Formula, Space group, Method, Remark, Result
IrTiP, #186, r2SCAN meta-GGA, -, volume of the unit cell (Z = 2) 88.26 Å³
Ruddlesden-Popper Zr3Ba4S10, #139, r2SCAN+rVV10, -, volume of the unit cell 890.5 Å³; number of formula units Z 2; volume per atom 26.19 Å³
Y3N2, #164, r2SCAN meta-GGA, -, volume of the unit cell 92.10 Å³; number of atoms in the cell 5
Y3LiS3Te2, #189, DFT (PBE), -, volume of the unit cell (9 atoms) 349.9 Å³
alpha-NaFeO2-type BiKS2, -, r2SCAN meta-GGA, -, "volume of the unit cell (hexagonal axes, 12 atoms) 326.9 Å³"
AgAlS2, P63/mmc, r2SCAN+D4, -, volume of the unit cell 155.1 Å³; number of formula units Z 2
PdSrSb, #194, HSE03+SOC, -, volume of the unit cell 164.5 Å³; number of formula units Z 2
TiCsCl3, #44, r2SCAN meta-GGA, -, volume of the unit cell (Z = 8) 1133 Å³
YClBr2, #12, r2SCAN+D3(BJ), -, volume of the unit cell 540.7 Å³; number of formula units Z 4
MoFeAl2, P4/mmm, r2SCAN meta-GGA, -, volume of the unit cell (4 atoms) 55.64 Å³
ZrCd, P4/nmm, r2SCAN meta-GGA, -, volume of the unit cell (Z = 2) 87.24 Å³; volume per atom 21.81 Å³
Ni5TbGe3, #62, r2SCAN meta-GGA, -, volume of the unit cell 492.8 Å³; number of formula units Z 4
Cu2CsF4, #15, r2SCAN+U, -, volume of the unit cell (28 atoms) 472.1 Å³
Ag2V3TiZr6, #65, DFT (PBEsol), doubtful, volume of the unit cell 892.8 Å³; number of formula units Z 4
Mg9W12O2H2S24Br16, #143, r2SCAN meta-GGA, -, volume of the unit cell 1412 Å³; number of atoms in the cell 65
VRa11O13, #123, r2SCAN+U, -, volume of the unit cell 537.8 Å³; number of atoms in the cell 25
Sc3Sn, P63/mmc, DFT-LDA, -, volume of the unit cell (8 atoms) 170.1 Å³; volume per atom 21.26 Å³
Co2ZrB2, #139, r2SCAN meta-GGA, -, volume of the unit cell 102.1 Å³; number of formula units Z 2; volume per atom 10.21 Å³
TaAlPb2O6, #25, SevenNet-0 (machine-learned potential), -, volume of the unit cell (10 atoms) 126.4 Å³; volume per atom 12.64 Å³
RuAuZn2, P4/mmm, MACE-MPA-0 (machine-learned potential), -, volume of the unit cell (4 atoms) 58.93 Å³
NaBO2, #167, r2SCAN meta-GGA, -, volume of the unit cell (hexagonal axes) 769.0 Å³; number of atoms in the cell 72
TaS2H, #160, DFT-LDA, -, volume of the unit cell (hexagonal axes) 171.9 Å³; number of formula units Z 3
Ta4HfV3C6, P1, r2SCAN meta-GGA, -, volume of the unit cell 165.5 Å³; number of atoms in the cell 14
TaNb3, Cmcm, r2SCAN meta-GGA, -, volume of the unit cell 288.2 Å³; number of formula units Z 4; volume per atom 18.01 Å³